Simulation summary

Within r2SCAN, of the electrons alone, at long wavelengths, AcTlTe<sub>2</sub> [R-3m, #166] is found to have a linear birefringence of 0.011 and a refractive index n of 2.777.